Crystal; Symmetry; Theory; Total magnetic moment [μB/formula unit]
NaCaPt2P2; P-3m1, trigonal; r²SCAN; 0.00